First-principles data

TmAgSe2 (P212121), interstitial H
functional: the study of a defect (r²SCAN, against HSE06's band edges)
energy of formation of the defect with the Fermi energy at the gap centre, in the growth limit that favours it: 1.73 eV

BaAsS3 (P21/c), interstitial H
functional: the study of a defect (r²SCAN+rVV10, against HSE06's band edges)
energy of formation of the defect with the Fermi energy at the gap centre, in the growth limit that favours it: 1.10 eV

orthorhombic uranyl chloride (Pnma, No. 62), N_{O} defect
functional: the study of a defect (r²SCAN, against HSE06's band edges)
energy of formation of the defect with the Fermi energy at the gap centre, in the growth limit that favours it: 3.95 eV

trigonal Y2HgO4 (P-3m1, No. 164), Mg_{Y} defect
functional: the study of a defect (r²SCAN, against HSE06's band edges, with one trapped carrier's self-interaction removed)
energy of formation of the defect with the Fermi energy at the gap centre, in the growth limit that favours it: 1.63 eV

spinel magnesium thioaluminate, H_{i} defect
functional: the study of a defect (r²SCAN, against HSE06's band edges)
energy of formation of the defect with the Fermi energy at the gap centre, in the growth limit that favours it: 1.67 eV

SrPdCl4 (I4/mcm), Na on Sr's site
functional: the study of a defect (r²SCAN, against HSE06's band edges, with one trapped carrier's self-interaction removed)
energy of formation of the defect with the Fermi energy at the gap centre, in the growth limit that favours it: 0.79 eV

orthorhombic CdInBr3 (Pnma, No. 62), Na_{Cd} defect
functional: the study of a defect (r²SCAN+rVV10, against HSE06's band edges, with one trapped carrier's self-interaction removed)
energy of formation of the defect with the Fermi energy at the gap centre, in the growth limit that favours it: -0.13 eV

tetragonal RbGaTe2 (I4/mcm, No. 140), Sb_{Te} defect
functional: the study of a defect (r²SCAN, against HSE06's band edges)
energy of formation of the defect with the Fermi energy at the gap centre, in the growth limit that favours it: 1.16 eV